Crystal & Symmetry & Functional & Remark & Result \\
\hline
LuOH & F-43m & HSE06+BSE & doubtful & binding energy of the lowest zero-momentum exciton 0.423 eV; optical gap (lowest bright exciton) 5.149 eV; index of refraction at 589 nm (excitons included) 2.329 \\
NbO$_{7}$V$_{2}$ & Pa$\bar{3}$, cubic & r²SCAN+U & - & net magnetization 0.10 Bohr magnetons per atom \\